Calculated properties

DD-RSH-CAM gives a K-site vacancy in potassium hexahydroxoplumbate(IV) (space group R-3) (remark: further charges may be stable) a transition level above valence band (0/-1) of 2.53 eV and a transition level below conduction band (0/-1) of 3.44 eV. r²SCAN+rVV10 with HSE06 band edges gives F at the Se position in AgGa2AsSe2 (space group I-4m2) a transition level above valence band (+1/-1) of 0.41 eV and a transition level below conduction band (+1/-1) of 0.50 eV. DFT-r2SCAN predicts that Ge on Ga's site next to a vacancy of Ga in beta-Ga2O3 (space group C2/m) has a transition level above valence band (0/-2) of 0.76 eV. DFT-HSE06 gives Ag vacancy in Ag3SbSe4 (space group Pmn21) (site 4b at 0.2 0.28 0.37) a transition level above valence band (0/-1) of 0.05 eV and a transition level below conduction band (0/-1) of 0.83 eV. DFT-HSE06 predicts that a pair made of Y at the Ti position and F at the O position in anatase titanium dioxide (space group I4_1/amd) has a transition level above valence band (+1/0) of 0.84 eV and a transition level below conduction band (+1/0) of 2.80 eV. DFT-HSE06 gives a pair made of a N-site vacancy and C at the B position in boron nitride (space group F-43m) (remark: C_B–v_N can rearrange into a lower defect; at or just beyond a band edge in HSE06) a transition level above valence band (+3/+2) of -0.12 eV and a transition level below conduction band (+3/+2) of 5.91 eV. DD-RSH-CAM gives a S-site vacancy in silver indium sulfide (space group Pna2_1) (on the 4a site, fractional coordinates 0.09, 0.13, 0.38) a transition level above valence band (+2/0) of 0.92 eV and a transition level below conduction band (+2/0) of 1.19 eV. PBE0 gives C on O's site next to Sr on Hf's site in monoclinic HfO2 (space group P21/c) (remark: the host may rearrange around C_O–Sr_Hf(+1)) a transition level above valence band (+2/+1) of 3.62 eV and a transition level above valence band (+1/-1) of 3.70 eV. DFT-HSE06 predicts that a Nb-site vacancy in R-niobium(V) oxide has a transition level above valence band (0/-1) of 1.58 eV, a transition level below conduction band (0/-1) of 2.24 eV, a transition level above valence band (-1/-2) of 2.51 eV and a transition level below conduction band (-1/-2) of 1.30 eV. DFT-r2SCAN gives a vacancy of O next to a vacancy of Sc in cubic Sc2O3 (space group Ia-3) (remark: the host may rearrange around v_O–v_Sc(+2)) a transition level above valence band (+2/-1) of 0.58 eV. r²SCAN with HSE06 band edges gives C at the As position in SrGa2As2 (space group P2/m) (crystallographic site 2n, (x, y, z) = (0.24, 0.5, 0.02)) a transition level above valence band (0/-1) of 0.01 eV and a transition level below conduction band (0/-1) of 0.81 eV. r²SCAN+rVV10 with HSE06 band edges gives a S-site vacancy in rock-salt strontium sulfide (space group Fm-3m) (remark: further charges may be stable) a transition level above valence band (+2/+1) of 1.50 eV, a transition level below conduction band (+2/+1) of 1.95 eV, a transition level above valence band (+1/0) of 2.88 eV and a transition level below conduction band (+1/0) of 0.56 eV.